| Formula | Symmetry | Case | Functional | Result |
|---|---|---|---|---|
| Zr4C3P | R-3m | (11-20) surface, 8.4 Å film | r²SCAN | specific surface energy 2.76 J/m2 |
| SnWO4 | Pnna | temperature: 300 | derived from AMSET without the carriers' screening of phonons (r2SCAN's bands fitted to HSE06's, with spin-orbit coupling), and from the phonons' Boltzmann equation (r2SCAN+U) | figure of merit zT at 900 K and optimal electron doping, with κl scaled from its 300 K value 0.29 |